Crystal	Space group	Theory	Remark	Result
Fr2ScAgCl6 (francium scandium silver chloride)	Fm-3m	DFT-r2SCAN	-	cell volume V 1166 Å³; number of formula units Z 4
Hf2Mo	C2/m	PET-OMat-S (machine-learned potential)	-	unit cell volume 237.1 Å³; number of formula units Z 4
Dy3Ni7B2	P63/mmc	DFT-r2SCAN	-	unit cell volume 310.8 Å³; number of formula units Z 2
LuGaO3 (lutetium gallium oxide)	Pm-3m	WC	-	conventional cell volume (5 atoms) 55.56 Å³
InCrO3 (indium chromium oxide)	R3c	r2SCAN+U	-	unit cell volume (hexagonal axes, 30 atoms) 330.3 Å³
V-Au-In compound VAu6In	P4/mmm	DFT-r2SCAN	-	cell volume 142.3 Å³; number of formula units Z 1
Sr-Ca-La-Ir compound Sr2CaLaIr	P4/mmm	PET-MAD-S 1.6 (machine-learned potential)	-	unit-cell volume (Z = 1) 198.3 Å³
CaPtAs2 (calcium platinum arsenide)	Cmcm	DFT-PBEsol	-	volume of the unit cell (16 atoms) 328.9 Å³
Ba2Ni5As7 (barium nickel arsenide)	P-4m2	DFT-r2SCAN	-	conventional cell volume (14 atoms) 284.5 Å³
NpCo2Si2	I4/mmm	DFT-r2SCAN	not the ground state	conventional cell volume 145.8 Å³; number of formula units Z 2
NbW2VSi5 (niobium tungsten vanadium silicide)	Cm	rev-vdW-DF2	-	unit-cell volume 255.3 Å³; number of formula units Z 2
KAuF2	R-3m	DFT-r2SCAN	-	conventional cell volume (hexagonal axes) 262.2 Å³; number of formula units Z 3; volume per atom 21.85 Å³
Cu2O	Pn-3m	DFT-r2SCAN	-	unit cell volume (6 atoms) 77.27 Å³
InF (indium fluoride)	P4/nmm	r2SCAN+U	-	unit-cell volume 79.08 Å³; number of formula units Z 2
Ba2Au4Ga3Sb (barium gold gallium antimonide)	P-4m2	DFT-r2SCAN	-	unit cell volume (10 atoms) 238.9 Å³
Ru-Cu-Al compound RuCuAl	F-43m	PET-OMat-S (machine-learned potential)	-	unit-cell volume (12 atoms) 182.3 Å³
Co-Rh compound Co5Rh	C2/m	DFT-r2SCAN	-	unit cell volume (Z = 2) 139.4 Å³
CdCl2-type NiCl2	-	DFT (LDA)	-	unit-cell volume (hexagonal axes) 156.9 Å³; number of formula units Z 3; volume per atom 17.43 Å³
Ni3Rh2O6 (nickel rhodium oxide)	C2/m	r2SCAN+U	-	unit cell volume (22 atoms) 225.3 Å³
NiAs-type RhBi	-	DFT-PBEsol	-	conventional cell volume 82.56 Å³; number of atoms in the cell 4
HfV3In2C2	P3m1	PET-MAD-S 1.6 (machine-learned potential)	-	unit cell volume 115.0 Å³; number of formula units Z 1
AgCuZnSnTe4	C2	DFT-PBEsol	-	unit cell volume (Z = 2) 472.9 Å³
NaLiGeTeO6	R3	DFT-HSE06	-	conventional cell volume (hexagonal axes, 30 atoms) 354.6 Å³; volume per atom 11.82 Å³
alamosite (PbSiO3)	-	AM05	-	cell volume V 918.6 Å³; number of formula units Z 12
Li4TaO5 (lithium tantalum oxide)	I4/m	DFT-r2SCAN	-	conventional cell volume 180.4 Å³; number of atoms in the cell 20
Be2TcN3	P63/mmc	DFT-r2SCAN	-	unit cell volume (Z = 2) 97.92 Å³
Ba2ScAlTe5 (barium scandium aluminum telluride)	Cmc21	r2SCAN+rVV10	-	volume of the conventional unit cell 1236 Å³; number of atoms in the cell 36
Y2AlN3 (yttrium aluminum nitride)	Immm	rev-vdW-DF2	-	volume of the conventional unit cell 152.5 Å³; number of formula units Z 2
SnTaO4 (tin tantalum oxide)	C2	r2SCAN+rVV10	-	cell volume (48 atoms) 611.0 Å³
Sr2ZnO2Cl2	I4/mmm	DFT-r2SCAN	-	unit cell volume (Z = 2) 252.7 Å³; volume per atom 18.05 Å³
SiC	P-6m2	DFT-r2SCAN	-	volume of the conventional unit cell 43.74 Å³; number of atoms in the cell 4
Y-Hf-Ni-Ga compound YHfNi4Ga2	P-6m2	AM05	-	unit cell volume 118.4 Å³; number of atoms in the cell 8